Q: What does DFT (PBEsol) give for SnFe2SrBa2O9 (P-3m1)?
A: The unit cell volume is 184.9 Å³ and the number of atoms in the cell is 15.

Q: What does PET-OMat-S (machine-learned potential) give for GaAgCs2Cl6 (P4/mmm)?
A: The unit cell volume (Z = 1) is 292.7 Å³ and the volume per atom is 29.27 Å³.

Task: estimate the r2SCAN+SOC result for Al9CuTi2 (P-3m1).
Answer: unit cell volume (12 atoms) 184.0 Å³

Task: estimate the vdW-DF3-opt2 result for 1T-HfTe2 (P-3m1).
Answer: unit cell volume 88.68 Å³, number of atoms in the cell 3 and volume per atom 29.56 Å³

Task: estimate the DFT (PBEsol) result for GaHgS2 (I4/mcm) (remark: doubtful: two programs disagree under PBEsol).
Answer: unit cell volume (Z = 4) 346.8 Å³

Q: What does PET-OMat-S (machine-learned potential) give for Na2Te (Fm-3m)?
A: The unit cell volume (12 atoms) is 394.7 Å³ and the volume per atom is 32.89 Å³.

Task: estimate the HSE06 hybrid DFT result for HfWZn4 (F-43m).
Answer: unit cell volume 359.3 Å³, number of formula units Z 4 and volume per atom 14.97 Å³

Q: What does r2SCAN meta-GGA give for LiAsF4 (C2)?
A: The unit cell volume (12 atoms) is 186.8 Å³.

Q: What does r2SCAN+U give for Ba5V5O14 (P-3m1)?
A: The unit cell volume is 350.2 Å³ and the number of atoms in the cell is 24.

Task: estimate the MACE-MPA-0 (machine-learned potential) result for InPd4Mn2As (R-3m).
Answer: unit cell volume (hexagonal axes, Z = 3) 383.8 Å³

Task: estimate the DFT-LDA result for Ga2Zn3La2 (C2/m).
Answer: unit cell volume (Z = 2) 283.1 Å³

Q: What does r2SCAN meta-GGA give for MnBaP2S8 (P-3)?
A: The unit cell volume is 259.6 Å³ and the number of formula units Z is 1.

Task: estimate the r2SCAN+rVV10 result for RuK2H6 (Fm-3m).
Answer: unit cell volume (Z = 4) 550.4 Å³

Task: estimate the r2SCAN meta-GGA result for GaSiCN (P3m1).
Answer: unit cell volume 43.08 Å³ and number of formula units Z 1

Q: What does DFT (PBE) give for fcc Ni?
A: The unit cell volume is 43.47 Å³ and the number of atoms in the cell is 4.

Q: What does r2SCAN meta-GGA give for Bi2O2S (P-3m1)?
A: The unit cell volume (5 atoms) is 92.58 Å³.